Simulation summary

Mo<sub>2</sub>OF<sub>8</sub> (C2/m) was studied in r2SCAN+U+rVV10, where its mean spins with what they induce (Mo) equals 1 μB.
Within PBEsol, SnBa<sub>2</sub>OS<sub>3</sub> (Immm) is found to have a bulk modulus of 64 GPa.
Within r²SCAN, BaB<sub>3</sub>N<sub>3</sub>F<sub>2</sub> (P-3) is found to have a density of 3.50 g/cm³, an energy above competing phases of 35 meV/atom and a cohesive energy of 6.34 eV/atom.
The (11-20) surface of Bi2NiTiO6 (R3) (ending in 2 O over O, from the bulk band edges) was studied in HSE06, where its surface electron affinity equals 3.48 eV.
WMoPt4 (P4/mmm) was studied in r²SCAN, where its volume equals 15.3 Å³ per atom.
V<sub>2</sub>RuO<sub>5</sub> (R-3m) was studied in r2SCAN+U, where its volume equals 11.6 Å³ per atom.
FeNi4Zn3 (P4/mmm) was studied in r²SCAN, where its nearest neighbours (Fe–Ni) equals 2.46 Å and its nearest neighbours (Ni–Zn) equals 2.48 Å.
ZnAg<sub>4</sub> (I4/mmm) was studied in r²SCAN, where its colour CIELAB (L*) equals 97, its colour CIELAB (a*) equals -3, its colour CIELAB (b*) equals 7 and its colour CIELAB (C*) equals 7.
Sn<sub>3</sub>Te<sub>3</sub>Se (P2<sub>1</sub>/m) was studied in r2SCAN+rVV10, where its band centre from the Fermi level (filled shells, Te 5p) equals -2.52 eV, its electrons per atom (filled shells, Se 4p) equals 4.4 and its band centre from the Fermi level (filled shells, Se 4p) equals -3.51 eV.
Within vdW-DF2, PtPd<sub>2</sub>NiV<sub>8</sub> (C2/m) is found to have a density of states within about 0.4 eV of the Fermi level of 1.186 states/eV per atom and an energy of mixing from V4NiPd and V4PdPt in the Cmmm structure of 4.083 meV/atom.
K2Se2 (P-62m) was studied in r²SCAN, where its powder d equals 0.06 pm/V, its largest d with pump and harmonic polarised alike equals 0.09 pm/V and its Miller ratio equals 0.004 pm/V.
CaGeS<sub>2</sub> (Pmn2<sub>1</sub>) was studied in r²SCAN, where its computed least direct gap equals 1.30 eV.
Within r2SCAN+U shifted to the HSE06 gap, Ba2MnSi2O7Cl (P4bm) is found to have a refractive index at 589 nm (across c) of 1.82 and a refractive index at 589 nm (along c) of 1.77.
Within DD-RSH-CAM, HfLi<sub>2</sub>K<sub>2</sub>Te<sub>4</sub> (C222) is found to have a computed band gap of 3.08 eV.
Within r²SCAN, SrGeS<sub>2</sub> (Pm) (600 K) is found to have a lattice thermal conductivity (a) of 1.2 W/(m K), a lattice thermal conductivity (b) of 1.5 W/(m K) and a lattice thermal conductivity (c) of 1.3 W/(m K).
TiHfCSe (P-3m1) was studied in r²SCAN, where its mean interband ε2 from 800 to 2500 nm equals 33.